Simulation summary

We ran DFT (r2SCAN) on Ti2B2O in R-3m and found that its magnetic moment is 0.00 μB/atom.